According to DFT-r2SCAN, Y2Co2Zn (space group Immm) has an unscreened free-carrier plasma energy ħω_p of 3.75 eV, a smallest eigenvalue of the unscreened plasma frequency tensor of 3.13 eV, a lowest volume plasmon energy Ep of 13.09 eV, a plasmonic figure of merit −ε′/ε″ at 633 nm of 0.00, a total solar absorptance of an opaque surface of 44 % and a VLT (10 nm film) of 25 %.